Computed values

orthorhombic CoPtPdZn (Pmm2, No. 25)
functional: DFT-PBE
unit cell volume (4 atoms): 56.16 Å³